Simulation summary

Q: What does r²SCAN give for monoclinic CaInSn4 [C2/m] (remark: doubtful: it relaxed to a cell whose proportions differ from the given one's by over 8%)?
A: The calculated VBM–CBM gap is 0.00 eV.

Task: estimate the LDA (VWN) result for trigonal MnSe [P-3m1] (biaxial ε_∥ = -1%, (0001) plane).
Answer: calculated VBM–CBM gap 0.33 eV
Measurements on unstrained MnSe (NaCl type, Fm-3m) find a band gap of 2.5 eV.